Compound & Symmetry & Functional & Result \\
\hline
R-niobium pentoxide & - & PBE+U & volume of the conventional unit cell (Z = 2) 200.8 Å³ \\
Li4Fe3VO8 & P1 & r2SCAN+U & unit cell volume 179.4 Å³; number of formula units Z 1 \\
YGaScInN$_{4}$ & Pmm2, No. 25 & GGA-PBE & cell volume V (8 atoms) 98.45 Å³ \\
SiAsS & Pnna, No. 52 & HSE06+D3 & cell volume 517.9 Å³; number of atoms in the cell 24 \\